Calculated properties

| Crystal | Symmetry | Theory | Atomic volume [A^3/atom] |
|---|---|---|---|
| orthorhombic CoHoCsSe$_3$ | Cmcm | r2SCAN+rVV10 | 29 |
| β-Mg$_{24}$Y$_5$ | - | r2SCAN meta-GGA | 25 |
| trigonal VHgSbI$_6$ | P312 | r2SCAN+U+rVV10 | 38 |
| cubic ordered K$_{0.25}$Li$_{1.75}$O | P$\bar{4}$3m | r2SCAN meta-GGA | 10 |